First-principles data

compound & space group & functional & result \\
\hline
Ba4SrCdO6 & Pmmm & SevenNet-l3i5 (machine-learned potential) & cell volume V 237.7 Å³; number of formula units Z 1; volume per atom 19.81 Å³ \\
Cu₂Te & P6/mmm & r²SCAN & conventional cell volume 139.3 Å³; number of atoms in the cell 6; volume per atom 23.22 Å³ \\
Sc₅Pb₃ & P6₃/mcm & HSE06 & volume of the unit cell 386.6 Å³; number of formula units Z 2 \\
MnFeOS & Pm & PBE & conventional cell volume (4 atoms) 57.11 Å³; volume per atom 14.28 Å³ \\
Hf6ZnAl2 & P-62m & r²SCAN & unit cell volume 179.9 Å³; number of formula units Z 1; volume per atom 19.99 Å³ \\
CsCl-type TlCl & - & PET-OMat-S (machine-learned potential) & unit cell volume (2 atoms) 59.25 Å³; volume per atom 29.62 Å³ \\
HfZrCN & R3m & r²SCAN & cell volume V (hexagonal axes) 147.8 Å³; number of atoms in the cell 12; volume per atom 12.32 Å³ \\
Ba₂AuCuAs₂ & P6̄m2 & r²SCAN & cell volume V (Z = 1) 158.9 Å³ \\